Simulation summary

With DFT (r2SCAN), we obtain for orthorhombic Ti4In in Immm, No. 71 a mean Bader charge (Ti) of 0.32 e and a mean Bader charge (In) of -1.28 e.
With DFT (r2SCAN), we obtain for CoNi2Cu in P4/mmm (on the lattice of CoPt2Cu) a density of states within about 0.2 eV of the Fermi level of 0.818 states/eV per atom, a mean Fermi velocity of 3.431 10⁵ m/s, a spin polarisation near the Fermi level of -60.13 % and a largest spin moment on one atom of 2.184 μB.